We ran r²SCAN+U+rVV10 on Sn₂FeF₆ (P1̄, #2) and found that its Neel temperature is 2.3 K, its mean field temperature is 3.6 K, its Curie Weiss temperature is -4.3 K, its magnon bandwidth is 0.51 meV, its fastest magnon speed is 0.26 km/s and its slowest magnon speed is 0.10 km/s.